With DFT-PBEsol, we obtain for cubic TiRuAl2 [F-43m] a mean electron effective mass of 0.42 m_e.